Simulation summary

orthorhombic Ca2Rh3Co2B4 [Fmmm]
functional: DFT (PBE)
cell volume V: 565.4 Å³
number of atoms in the cell: 44

tetragonal TiCu2Ag [P4mm]
functional: r2SCAN meta-GGA
cell volume: 56.75 Å³
number of formula units Z: 1
volume per atom: 14.19 Å³